Computed values

compound; symmetry; method; computed Eg [eV]
barium silicofluoride; #166; HSE; 10.16